compound, space group, theory, remark, result
Zn3MoN4, I-42m, r2SCAN meta-GGA, -, unit cell volume (16 atoms) 192.8 Å³
ordered AlSe0.75S0.25, P3m1, PET-OMAD-S+D3(BJ) (machine-learned potential), -, unit cell volume 180.2 Å³; number of atoms in the cell 8
manganese selenide, P-43n, r2SCAN meta-GGA, -, unit cell volume (Z = 8) 355.8 Å³
Al4PN3, R3m, PET-OMat-S (machine-learned potential), -, "unit cell volume (hexagonal axes, Z = 3) 302.8 Å³"
CSiO4, I41md, PET-OMat-S (machine-learned potential), -, unit cell volume (24 atoms) 235.3 Å³; volume per atom 9.803 Å³
ordered CuInTe0.5S1.5, C2, HSE06 hybrid DFT, -, unit cell volume (16 atoms) 377.1 Å³
SbAgSn2In2, P-6m2, GGA-PBE, -, unit cell volume (Z = 1) 156.1 Å³
WCr8, I4/mmm, r2SCAN meta-GGA, -, unit cell volume 237.4 Å³; number of formula units Z 2; volume per atom 13.19 Å³
double perovskite Sr2CoReO6, -, r2SCAN meta-GGA, -, unit cell volume (20 atoms) 243.2 Å³
LiSeO3F, C2/m, rVV10, -, unit cell volume 331.1 Å³; number of formula units Z 4
tetraindium tritelluride, Pnnm, B3LYP, it relaxed far from the starting structure, unit cell volume (Z = 4) 1054 Å³
Be4FeGe, F-43m, SCAN, -, unit cell volume 211.6 Å³; number of formula units Z 4